Formula & Symmetry & System & Method & Remark & ε(-/0) − E$_v$ [eV] & E$_c$ − ε(-/0) [eV] \\
\hline
Li$_2$O$_2$ (lithium oxide) & C2/m & F$_{\mathrm{O}}$ defect & r²SCAN with HSE06 band edges & further charges may be stable & 2.60 & 2.30 \\